[r²SCAN+U] MgVF₆ (P1̄): bulk modulus K = 22 GPa
[r²SCAN+rVV10] C6H18MnN4Se3Sn (P-1): avg. Bader vol. (N) = 12.2 Å3, avg. Bader vol. (H) = 5.6 Å3, avg. Bader vol. (Mn) = 12.1 Å3, avg. Bader vol. (Sn) = 20.7 Å3, avg. Bader vol. (C) = 7.6 Å3, avg. Bader vol. (Se) = 37.2 Å3
[DFT-r2SCAN] ScPtP (P-62m): ε′(633 nm) = 9.7, Im(ε) at 633 nm = 17
[DFT-r2SCAN] Li₄SrAs₂ (R3̄m): minimum Li–As interatomic distance = 2.55 Å, minimum Sr–As interatomic distance = 3.29 Å
[DFT-r2SCAN] Zr₄Rh₅Ir (C2/m): interband part of Im ε(ω) at a photon energy of 0.5 eV = 68, interband part of Im ε(ω) at a photon energy of 0.75 eV = 51, interband part of Im ε(ω) at a photon energy of 1 eV = 40, interband part of Im ε(ω) at a photon energy of 1.25 eV = 32, interband part of Im ε(ω) at a photon energy of 1.5 eV = 29, interband part of Im ε(ω) at a photon energy of 2 eV = 24
[r²SCAN+rVV10] glassy Hf-Al-Zr-Si-O (cation ratio Hf:Al:Zr:Si = 46:25:17:12) (remark: a learned potential made the glass): mass per unit volume = 6.714 g cm⁻³, E-modulus = 141.261 GPa, ⟨CN_cation⟩ = 5.684, avg. bond length = 2.010 Å, formation energy E_f = -3.493 eV atom⁻¹
[DFT-r2SCAN] Y₅Ni₆ (Cmmm): average Bader charge of Y = 1.54 e, average Bader charge of Ni = -1.29 e
[DFT-r2SCAN] Zr₃Au (P4/mmm): elastic modulus C13 = 100.0 GPa, elastic modulus C33 = 140.6 GPa, elastic modulus C44 = 69.62 GPa, Hill-averaged Poisson ratio = 0.324, longitudinal sound speed in the polycrystalline material = 4.388 km/s, isotropic aggregate VS = 2.239 km/s
[DFT-HSE06] Rb₂Na₂MgZn₃As₄ (Fmm2): enthalpy of formation = -0.55 eV atom⁻¹
[r²SCAN+rVV10] hungchaoite (MgB₄O₅(OH)₄·7H₂O): calculated smallest direct gap = 5.79 eV
[r²SCAN+rVV10 with HSE06 band edges] monolayer Mo₀.₅W₀.₅S₂ stacked on monolayer PtSeS (remark: this method failed a lab check: barrier for holes): valence band offset ΔEv (positive if lower in Mo₀.₅W₀.₅S₂) = -0.654 eV
[r²SCAN+D3(BJ)] Bi₁₀Te₃ (R3̄m): enthalpy of formation = -0.10 eV atom⁻¹